Simulation summary

Compound & Space group & System & Theory & Remark & Result \\
\hline
MnV2O4F2 & P42/mnm & - & r²SCAN+U & - & ΔE$_f$ -2.55 eV/atom \\
SrMnTeO6 & P312 & at 600 K & r²SCAN+U & - & frequency at 50% cumulative lattice thermal conductivity 78 cm^-1; frequency at 90% cumulative lattice thermal conductivity 250 cm^-1 \\
SnLa$_2$CaO$_6$ & No. 146 & - & DFT-r2SCAN & - & m$_h$* (harmonic average over directions) 1.433 m₀ \\
amorphous Ti67Ge33 oxide & - & - & r²SCAN+rVV10 & a learned potential made the glass & ion-clamped dielectric constant 4.20; relative permittivity ε$_r$ (static) 15.9 \\
Pd$_8$Ta(100) & No. 139 & 16.5 Å film & BLYP & - & DOS within ~0.2 eV of E$_F$ 0.826 states/eV per atom \\
Ca$_3$Cr$_2$Se$_6$O$_{18}$ & No. 167 & - & r²SCAN+U & - & electron effective mass 7.60 m₀ \\
RhAgNaF$_6$ & No. 102 & - & DFT-r2SCAN & - & PDOS(E$_F$) of silver 4d orbitals per eV per atom of Ag 0.68; PDOS(E$_F$) of rhodium 4d orbitals per eV per atom of Rh 1.41; PDOS(E$_F$) of fluorine 2p orbitals per eV per atom of F 0.15 \\
ScPt(110)/As$_2$O$_5$(101) & - & - & r²SCAN+rVV10 & this method failed a lab check: work of separation & ideal work of separation (W$_{sep}$) 3.28 J m-2 \\